First-principles data

Crystal; Space group; Method; Unit cell volume [Å³]; Number of atoms in the cell
Ga2PSb; I-42d; DFT (PBEsol); 382.3; 16